First-principles data

Rb4TlZr7Ti4Nb7O42 (#1) / HSE06 / net magnetic moment: 0.00 μB per formula unit
GdCd3 (P63/mmc) / HSE06 (remark: other calculations of this phase find no net moment) / net magnetic moment: 7.41 μB per formula unit
Gd2ReB6 (#51) / PBE / net magnetic moment: 13.48 μB per formula unit
TiTaSi4 (F222) / r2SCAN / net magnetic moment: 0.00 μB per formula unit
Ce2ThO6 (#139) / r2SCAN / net magnetic moment: 0.00 μB per formula unit
Co4Al (#87) / r2SCAN / net magnetic moment: 6.5 μB per formula unit
BaAl2 (#227) / r²SCAN+rVV10 / net magnetic moment: 0.00 μB per formula unit
PbCoS2 (#129) / WC / net magnetic moment: 0.50 μB per formula unit
InMo3Te3 (#176) / r2SCAN / net magnetic moment: 0.00 μB per formula unit
Th7B2C3 (#6) / PBE / net magnetic moment: 0.00 μB per formula unit
monoclinic wolframite-type copper tungstate (#13) / AM05 (remark: not the ground state; doubtful: the smearing may have much effect on the result) / net magnetic moment: 0.02 μB per formula unit
NaOH·H2O (#9) / PBEsol / net magnetic moment: 0.00 μB per formula unit
Na2ZnO2 (Ibam) / r2SCAN / net magnetic moment: 0.00 μB per formula unit
Zr4Ru7Ge6 (Im-3m) / r2SCAN / net magnetic moment: 0.00 μB per formula unit
YbMn2Ge2 (I4/mmm) / HISS (remark: other calculations of this phase find no net moment) / net magnetic moment: 7.76 μB per formula unit
breithauptite (NiSb) (P63/mmc) / r2SCAN / net magnetic moment: 0.00 μB per formula unit
ZrNbSe4 (#10) / optB86b-vdW / net magnetic moment: 0.00 μB per formula unit
Ba2PtBi4 (Amm2) / r2SCAN / net magnetic moment: 0.00 μB per formula unit
La4Ni3Zn (Pmm2) / r2SCAN / net magnetic moment: 0.00 μB per formula unit
V2FePd5 (I4/mmm) / r2SCAN (remark: another spin order may be lower) / net magnetic moment: 7.93 μB per formula unit
Fe6IrPtAl8 (#139) / BEEF-vdW (remark: another spin order may be lower) / net magnetic moment: 2.66 μB per formula unit
Cr2CoAl3 (#123) / HISS (remark: not the ground state; doubtful: it relaxed to a cell whose proportions differ from the given one's by over 8%) / net magnetic moment: 8.49 μB per formula unit
Co5SbAs (#227) / PBE (remark: another spin order may be lower) / net magnetic moment: 5.50 μB per formula unit
LiMnBO3 (P-1) / r²SCAN+U / net magnetic moment: 0.00 μB per formula unit
HfFeCoNi (#25) / WC (remark: another spin order may be lower) / net magnetic moment: 3.60 μB per formula unit
La2Co5PtAl4 (#65) / r2SCAN (remark: another spin order may be lower) / net magnetic moment: 3.47 μB per formula unit
BaNi2HfO6 (#167) / r2SCAN (remark: another spin order may be lower) / net magnetic moment: 2.0 μB per formula unit
Pb2EuS3 (#164) / r²SCAN+rVV10 / net magnetic moment: 7.00 μB per formula unit
Mn2CoZn (#221) / r2SCAN / net magnetic moment: 8.61 μB per formula unit
Zn3Ga2Se6 (#146) / r2SCAN / net magnetic moment: 0.00 μB per formula unit
NaFeF4 (C2/c) / r²SCAN+U / net magnetic moment: 0.00 μB per formula unit
Ti2Al4C5 (#166) / r2SCAN / net magnetic moment: 0.00 μB per formula unit